First-principles data

## TlPbVCl6 in P312
r²SCAN+U+rVV10 results
TCW: 7.3 K

## Zn2MnTe3 in P3m1
DFT-r2SCAN results
TCW: -392 K

## CdFe2I2Br6 in P-3
r²SCAN+U+rVV10 results
TCW: -83 K

## Li2RaMnV2O8 in P-3
r²SCAN+U results
TCW: -2.4 K

## RbCeCoO4 in P21/m
r²SCAN+U results
TCW: -11 K

## Hf2Mn3Si in C2/m
DFT-r2SCAN results
TCW: -1290 K

## Ag3TiF8 in C222
DFT-r2SCAN results
TCW: 120 K

## paraelectric hexagonal YMnO3 in P63/mmc
r²SCAN+U results
TCW: -23 K
measured: YMnO3 (hexagonal, P63cm): Curie-Weiss temperature = -602 K (single crystal, after strong-gravity treatment at 400 C, SQUID magnetometry)

## Na2Ba6Cr2Ru2O17 in P63/mmc
DFT-r2SCAN results
TCW: -240 K

## GdSBr in P21/c
r²SCAN+rVV10 results
TCW: -7.2 K

## SrCrTeO6 in P312
DFT-r2SCAN results
TCW: -22 K

## FeB4O7 in P21/m
r²SCAN+U results
TCW: -14 K

## BiCrTiO6 in P42nm
r²SCAN+U results
TCW: -70 K

## MnPtTeO6 in P-31c
r²SCAN+U results
TCW: -38 K

## Cs2NaFeF6 in Fm-3m
r²SCAN+U results
TCW: -3.1 K

## MgFe(SeO4)2 in I-4m2
r²SCAN+U results
TCW: -25 K